RbP2N3F2 (P31m) by r2SCAN → magnetic moment 0.00 μB/formula unit
V₄Si₉ (C222) by r2SCAN (remark: the magnetic order is undecided) → magnetic moment 0.63 μB/formula unit
manganese selenophosphate (R-3) by PBE0 (remark: in its own antiferromagnetic order) → magnetic moment 0.00 μB/formula unit
Li3MgB4 (P-6m2) by r2SCAN → magnetic moment 0.00 μB/formula unit